DFT results

| crystal | space group | theory | AFQMC cohesive energy [eV/atom] | relative correlation contribution to the cohesive energy [%] | experiment |
|---|---|---|---|---|---|
| MgGe(BO₃)₂ | R3̄, rhombohedral | AFQMC on cohesion (with the RPA's size correction) | 5.956 | 31 | - |
| RuSi₄P₄ | P1, triclinic | AFQMC on cohesion (with the RPA's size correction) | 4.839 | 54 | - |
| AgAlSeS | Pmm2 | AFQMC on cohesion (with the RPA's size correction) | 3.82 | 39 | - |
| wurtzite BeS | P63mc | AFQMC on cohesion (with the RPA's size correction) | 4.58 | 27 | BeS (F-43m): cohesive energy 199.7 kcal/mol, or 4.33 eV per atom |
| bismuth scandate (BiScO₃) | R3c, rhombohedral | AFQMC on cohesion (with the RPA's size correction) | 5.521 | 44 | - |
| Cs₂HgS₂ | C2/m, monoclinic | AFQMC on cohesion (with the RPA's size correction) | 2.62 | 42 | - |